DFT results

[r²SCAN+rVV10] Na3Ce2MnSe6 [No. 12]: E_above_hull = 16 meV/atom, cohesive energy (E_coh) = 4.27 eV atom⁻¹, density of states at the Fermi level = 0.93 per eV per atom, bare Sommerfeld coefficient = 26.3 mJ/(mol K²), crystallographic density D_x = 4.82 g/cm3
[r2SCAN] Tm6Ni2Ga [Immm]: E_above_hull = 0.0 meV/atom, density of states at the Fermi level = 0.74 per eV per atom, bare Sommerfeld coefficient = 15.75 mJ/(mol K²), crystallographic density D_x = 9.62 g/cm3
[r2SCAN] YTi2Si4 [No. 71]: E_above_hull = 102 meV/atom, cohesive energy (E_coh) = 5.23 eV atom⁻¹, density of states at the Fermi level = 0.47 per eV per atom, bare Sommerfeld coefficient = 7.84 mJ/(mol K²), crystallographic density D_x = 4.26 g/cm3
[r²SCAN+rVV10] C16H10ClN3O2Zn [No. 11]: vibrational entropy at 50 K = 43 J/(mol K), vibrational entropy at 100 K = 116 J/(mol K), vibrational entropy at 200 K = 244 J/(mol K), vibrational entropy at 298 K = 353 J/(mol K), vibrational entropy at 600 K = 650 J/(mol K), vibrational entropy at 1000 K = 957 J/(mol K)